DFT results

- tetragonal ordered Si0.5Sn0.5 [I-4]: GLLB-SC mean electron effective mass 0.27 m_e
- hexagonal CuIn intermetallic [P6/mmm]: r2SCAN resistivity times mean free path along worst axis 12.3 ×10⁻¹⁶ Ω m²
- a-LaAlO3, Y(La) defect, site-averaged: HSE06 (remark: this method missed its lab check; a learned potential made the glass; only 2 of 6 sites gave a value) vertical level above valence band (charge +1 to 0) 1.95 eV, vertical level below conduction band (charge +1 to 0) 3.34 eV
- Y5Ge4 [Cmce]: r2SCAN shear modulus 30 GPa, Young's modulus 80 GPa